We ran r2SCAN+rVV10 with HSE06 band edges on rhombohedral NaLuS$_2$(10$\bar{1}$4)/tetragonal CuInS$_2$(110) and found that its VBO (NaLuS$_2$ − CuInS$_2$) is -1.00 eV and its CBO (NaLuS$_2$ − CuInS$_2$) is 1.06 eV.
We ran r2SCAN+rVV10 on YAgTeSe (Cmm2) and found that its highest phonon frequency ω$_{max}$ is 222 cm⁻¹, its maximum longitudinal phonon frequency at the Gamma point is 222 cm⁻¹, its arithmetic mean of the phonon frequencies is 109 cm⁻¹, its Debye temperature Θ$_D$ based on the mean phonon frequency ⟨ω⟩ is 209 K, its largest gap in the phonon spectrum is 0 cm⁻¹ and its vibrational zero-point energy is 20.2 meV atom⁻¹.
We ran r²SCAN on Cm$_2$SiO$_4$(CO$_3$) (P$\bar{1}$) and found that its formation enthalpy is -2.97 eV atom⁻¹.
We ran Boltzmann equation in r2SCAN+rVV10 on Pb$_6$CdTe$_7$ (R$\bar{3}$) (temperature: 300) and found that its mean phonon Γ/ω at room temperature (r2SCAN BTE) is 8.50 %.
When Sr$_2$Sn (Pnma) is calculated with r²SCAN, the single-axis rms displacement u$_{rms}$ (Sr, 0 K) is 0.050 Å and the single-axis rms displacement u$_{rms}$ (Sn, 0 K) is 0.044 Å.
We ran r²SCAN on KCuPdO2 (Imma) and found that its O 2p orbital occupancy per atom is 5.0 and its barycentre of the filled part of the O 2p band referenced to the valence band edge E$_v$ is -4.24 eV.
When amorphous Co-B-Ti (20 at.% B and 5 at.% Ti, balance Co) is calculated with r²SCAN (remark: a learned potential made the glass), the ρ is 8.12 g/cm³.
We ran r²SCAN on YTcI (R$\bar{3}$m) and found that its shear modulus G is 14 GPa and its tensile modulus is 37 GPa.